Simulation summary

Ba4SnGe3O12 [P1, triclinic] | PET-OMAD-S (machine-learned potential) | conventional cell volume (20 atoms) 343.1 Å³
HfNb2Au [P4/mmm] | GGA-PBEsol | unit cell volume 72.93 Å³ | number of formula units Z 1
SrInAlS4 [P4/nbm, tetragonal] | HSE | volume of the unit cell 358.3 Å³ | number of formula units Z 2
GeSi2O6 [C222, orthorhombic] | DFT-LDA | volume of the unit cell (18 atoms) 258.9 Å³
Rh4Pd2Pt [R3m] | r²SCAN | cell volume V (hexagonal axes, Z = 3) 299.7 Å³
LiInF4 [P3, trigonal] | r²SCAN | unit cell volume 221.0 Å³ | number of formula units Z 3
NbV3Pd8 [C2/m] | GGA-PBEsol | unit cell volume 341.1 Å³ | number of atoms in the cell 24
ScZrZn2 [Fm-3m] | GGA-PBEsol | volume of the unit cell (16 atoms) 285.8 Å³
La2Pd4Pt3 [Fmmm] | r²SCAN | volume of the unit cell (36 atoms) 680.8 Å³ | volume per atom 18.91 Å³
SnSi3C2Ge2 [P3m1, trigonal] | GGA-PBEsol | unit cell volume 125.0 Å³ | number of atoms in the cell 8
InGaS2 [P4/mmm, tetragonal] | RPBE | volume of the conventional unit cell 87.40 Å³ | number of formula units Z 1
SiGe7 [P-4m2, tetragonal] | PET-MAD-S 1.6 (machine-learned potential) | unit-cell volume (8 atoms) 180.4 Å³ | volume per atom 22.55 Å³
zinc(II) selenide (ZnSe) [P6_3mc, hexagonal] | r²SCAN | cell volume (Z = 10) 455.1 Å³
VPtB [Cmcm, orthorhombic] | SevenNet-0 (machine-learned potential) | unit cell volume (12 atoms) 137.9 Å³
Bi3GaPoTe4 [P3m1, trigonal] | r²SCAN+D4 | conventional cell volume 300.7 Å³ | number of atoms in the cell 9
B2 iron rhodium [Pm-3m, cubic] | SevenNet-0 (machine-learned potential) | unit-cell volume (2 atoms) 27.37 Å³
dilead molybdate (Pb2MoO5) [C2/m, monoclinic] | SevenNet-0 (machine-learned potential) | cell volume V (32 atoms) 595.5 Å³
Re2Os [P6_3/mmc, hexagonal] | optB86b-vdW | volume of the conventional unit cell 87.18 Å³ | number of formula units Z 2 | volume per atom 14.53 Å³
Fe7Be2 [R-3, rhombohedral] | r²SCAN | volume of the unit cell (hexagonal axes) 291.9 Å³ | number of atoms in the cell 27
LaAgCuZn3 [P-6m2] | r²SCAN | unit-cell volume 108.4 Å³ | number of formula units Z 1
HfV4C4P [I4/mmm] | GGA-PBEsol | unit cell volume 215.8 Å³ | number of atoms in the cell 20 | volume per atom 10.79 Å³
La2Cu4AgAl3 [P-4m2] | r²SCAN | volume of the conventional unit cell (Z = 1) 190.0 Å³ | volume per atom 19.00 Å³
copper indium oxide (CuInO2) [R3m, rhombohedral] | revPBE+U | conventional cell volume (hexagonal axes) 182.7 Å³ | number of atoms in the cell 12
NaNbN2 [R-3m] | DFT-LDA | unit-cell volume (hexagonal axes, 12 atoms) 138.3 Å³